compound; space group; theory; result
Th₃Ge₂; P4/mbm; DFT (r2SCAN); "cell volume V 266.2 Å³; number of formula units Z 2"
Zr₂Re₃Fe; P6₃/mmc; DFT (r2SCAN); unit cell volume (12 atoms) 201.7 Å³
Hg₃Zn₄Se₇; R3; Stillinger-Weber (force field); "cell volume V (hexagonal axes, Z = 3) 1046 Å³; volume per atom 24.91 Å³"
TiTa2NbS8; P2/m; r2SCAN+D3(BJ); "unit cell volume (Z = 1) 231.4 Å³; volume per atom 19.28 Å³"
ZrNi₂Zn₃; P6/mmm; r2SCAN+rVV10; "unit cell volume 82.98 Å³; number of formula units Z 1"
Sc₄Te₃SeS₃; C2; PET-OMAD-S+D3(BJ) (machine-learned potential); volume of the unit cell (Z = 2) 487.9 Å³
BiSbTe₃; Cm; PBE+D3(BJ); "unit cell volume (40 atoms) 1302 Å³; volume per atom 32.55 Å³"
SrCu₉Al₄; I4/mcm; DFT (r2SCAN); "volume of the unit cell 807.0 Å³; number of atoms in the cell 56; volume per atom 14.41 Å³"
ZnAuCu; Imma; PET-MAD-S 1.6 (machine-learned potential); "volume of the unit cell 186.3 Å³; number of formula units Z 4; volume per atom 15.52 Å³"
HfTiZr₂O₈; C222; DFT (r2SCAN); "volume of the conventional unit cell 324.4 Å³; number of formula units Z 2; volume per atom 13.52 Å³"
(NH₄)₅KTa₆Cl₂₀; Cm; DFT (r2SCAN); "cell volume 1883 Å³; number of atoms in the cell 104"
Zr₅Fe; C2/m; SevenNet-l3i5 (machine-learned potential); unit cell volume (12 atoms) 254.0 Å³